First-principles data

| formula | symmetry | case | theory | H adsorption energy (HSE06) [eV] |
|---|---|---|---|---|
| Ti4C3N | R-3m | (01-18) facet | the study of adsorption in HSE06 (starting from r²SCAN's structures) | -0.329 |